First-principles data

DFT (r2SCAN) gives Sc5Ir2Ga5 (Immm) an unscreened free-electron (Drude) plasma energy of 2.35 eV, a smallest eigenvalue of the unscreened plasma frequency tensor of 2.10 eV, a lowest plasmon energy ħω_pl of 14.58 eV, a solar absorptance at zero transmittance of 47 %, a daylight transmittance of a 10 nm film of 24 % and a hyperbolic window width of 0.00 eV.
DFT (r2SCAN) predicts that monoclinic Ba₂CuAgAu₆ (C2/m) has an unscreened free-electron (Drude) plasma energy of 2.98 eV, a smallest eigenvalue of the unscreened plasma frequency tensor of 2.08 eV, a lowest plasmon energy ħω_pl of 8.05 eV, a localised surface plasmon Q factor (−ε1/ε2) for 633 nm light of 0.28, a solar absorptance at zero transmittance of 44 % and a daylight transmittance of a 10 nm film of 34 %.
DFT (r2SCAN) predicts that hexagonal Hf₂Co₃Si (P6₃/mmc) has an unscreened free-electron (Drude) plasma energy of 3.25 eV, a smallest eigenvalue of the unscreened plasma frequency tensor of 2.51 eV, a lowest plasmon energy ħω_pl of 19.55 eV, a localised surface plasmon Q factor (−ε1/ε2) for 633 nm light of 0.07, a solar absorptance at zero transmittance of 40 % and a daylight transmittance of a 10 nm film of 21 %.
DFT (r2SCAN) gives orthorhombic Ni₃Zn (Pmmn) an unscreened free-electron (Drude) plasma energy of 5.22 eV, a smallest eigenvalue of the unscreened plasma frequency tensor of 4.70 eV, a lowest plasmon energy ħω_pl of 13.14 eV, a localised surface plasmon Q factor (−ε1/ε2) for 633 nm light of 0.65, a solar absorptance at zero transmittance of 31 % and a daylight transmittance of a 10 nm film of 25 %.